Computed values

[DFT-r2SCAN] amorphous Fe67Si20Hf13 (remark: a learned potential made the glass; this method failed its lab check): κph at 300 K = 0.62 W m-1 K-1
[DFT-r2SCAN] amorphous Fe72B14Co14 (remark: a learned potential made the glass; this method failed its lab check): κph at 300 K = 0.94 W m-1 K-1
[DFT-r2SCAN] non-crystalline Fe59Mn17Ta16Mo8 (remark: a learned potential made the glass; some cells are partly ordered; this method failed its lab check): κph at 300 K = 0.62 W m-1 K-1
[DFT-r2SCAN] non-crystalline Co76P17Zr7 (remark: a learned potential made the glass; this method failed its lab check): κph at 300 K = 0.81 W m-1 K-1
[DFT-r2SCAN] amorphous Fe68P19B13 (remark: a learned potential made the glass; this method failed its lab check): κph at 300 K = 0.83 W m-1 K-1
[DFT-r2SCAN] non-crystalline Fe87Zr13 (remark: a learned potential made the glass; this method failed its lab check): κph at 300 K = 0.83 W m-1 K-1